Ir2AsPO8 (space group Imm2); r2SCAN meta-GGA; average distance between P and its 6 nearest neighbours: 1.770 Å